Computed values

crystal & symmetry & theory & T_c (isotropic Migdal–Eliashberg) [K] & experiment \\
\hline
CaAcTl2 & Fm-3m & isotropic Eliashberg theory in PBEsol & 2.2 & - \\
InAuTi₆ & Pm3̄, No. 200 & isotropic Eliashberg theory in PBEsol & 1.7 & - \\
Tl2CoPt3Se6 & P-3m1 & isotropic Eliashberg theory in r²SCAN & 0.0 & - \\
SnInIr & F4̄3m, No. 216 & isotropic Eliashberg theory in PBEsol & 1.2 & - \\
PtLa & Cmcm, No. 63 & isotropic Eliashberg theory in r²SCAN & 0.4 & - \\
IrMg₂H₆ & Fm3̄m, No. 225 & isotropic Eliashberg theory in PBEsol & 130.6 & - \\
In₂PdTe₃ & R3̄m, No. 166 & isotropic Eliashberg theory in PBEsol & 2.2 & - \\
HfZrCu & Ima2 & isotropic Eliashberg theory in r²SCAN & 10.1 & - \\
BiPtLi & F4̄3m, No. 216 & isotropic Eliashberg theory in PBEsol & 1.2 & - \\
PtPdAc₂ & Amm2, No. 38 & isotropic Eliashberg theory in PBEsol & 0.0 & - \\
Ti2CN & R-3m & isotropic Eliashberg theory in PBEsol & 1.3 & - \\
PdLi₂Sb & F4̄3m, No. 216 & isotropic Eliashberg theory in PBEsol & 0.3 & - \\
RaAgO2 & P4/mmm & isotropic Eliashberg theory in PBEsol & 0.0 & - \\
MoTi & Imma, No. 74 & isotropic Eliashberg theory in PBEsol & 5.8 & Ti0.5Mo0.5 (alloy, β, Im-3m): superconducting temperature 1.8 K (polycrystal, quenched from 1100 °C, magnetic) \\
SbS₂ & R3̄m, No. 166 & isotropic Eliashberg theory in PBEsol & 13.2 & - \\
ordered BaAlGe₀.₅Si₀.₅ & Imm2, No. 44 & isotropic Eliashberg theory in PBEsol & 6.0 & - \\